DFT results

When Bi13Sb2 (space group C2/m) is calculated with r²SCAN+rVV10, the modulus of rigidity (G) is 10 GPa and the Young's modulus is 28 GPa.
We ran DFT (r2SCAN) on LaPtSi2 (space group Cmcm) and found that its modulus of rigidity (G) is 64.8 GPa, its Young's modulus is 166 GPa, its negative ratio of transverse to axial strain is 0.28, its volumetric mass density is 8.23 g/cm3, its K is 124 GPa and its universal anisotropy index A^U is 0.08.
We ran r²SCAN+U on Ga5Cr7O17 (space group Cmcm) and found that its modulus of rigidity (G) is 55 GPa and its Young's modulus is 145 GPa.
When η-carbide Mo6Co6C is calculated with DFT (r2SCAN), the modulus of rigidity (G) is 98.5 GPa, the Young's modulus is 263 GPa, the negative ratio of transverse to axial strain is 0.33, the volumetric mass density is 9.69 g/cm3, the K is 263 GPa and the universal anisotropy index A^U is 0.16.
We ran DFT (r2SCAN) on ScMnFeB2 (space group I-4m2) and found that its modulus of rigidity (G) is 114 GPa, its Young's modulus is 284 GPa, its negative ratio of transverse to axial strain is 0.25, its volumetric mass density is 5.54 g/cm3, its K is 188 GPa and its universal anisotropy index A^U is 2.3.
When MgZnSi (space group Pnma) is calculated with DFT (r2SCAN), the modulus of rigidity (G) is 31.4 GPa, the Young's modulus is 82.9 GPa, the negative ratio of transverse to axial strain is 0.32, the volumetric mass density is 3.86 g/cm3, the K is 77.1 GPa and the universal anisotropy index A^U is 1.4.
When Ti4AlCN2 (space group P63/mmc) is calculated with DFT (r2SCAN), the modulus of rigidity (G) is 157 GPa, the Young's modulus is 376 GPa, the negative ratio of transverse to axial strain is 0.19, the volumetric mass density is 4.69 g/cm3, the K is 205 GPa and the universal anisotropy index A^U is 0.03.
When HfTi2CuN (space group P4/mmm) is calculated with DFT (r2SCAN), the modulus of rigidity (G) is 92.4 GPa, the Young's modulus is 235 GPa, the negative ratio of transverse to axial strain is 0.27, the volumetric mass density is 8.10 g/cm3 and the K is 173 GPa.
When LaAg2O4 (space group C2/c) is calculated with DFT (r2SCAN), the modulus of rigidity (G) is 42.8 GPa, the Young's modulus is 116 GPa, the negative ratio of transverse to axial strain is 0.36, the volumetric mass density is 7.20 g/cm3, the K is 130 GPa and the universal anisotropy index A^U is 0.80.
When YCuZn11 (space group C2/m) is calculated with DFT (r2SCAN), the modulus of rigidity (G) is 56.8 GPa, the Young's modulus is 143 GPa, the negative ratio of transverse to axial strain is 0.26, the volumetric mass density is 7.49 g/cm3, the K is 98.0 GPa and the universal anisotropy index A^U is 0.32.
When CsYSn4S10 (space group P-1) is calculated with r²SCAN+rVV10, the modulus of rigidity (G) is 17 GPa and the Young's modulus is 43 GPa.
When MgPt6Sn (space group P4/mmm) is calculated with DFT (r2SCAN), the modulus of rigidity (G) is 76.6 GPa, the Young's modulus is 205 GPa, the negative ratio of transverse to axial strain is 0.34, the volumetric mass density is 17.4 g/cm3, the K is 215 GPa and the universal anisotropy index A^U is 0.27.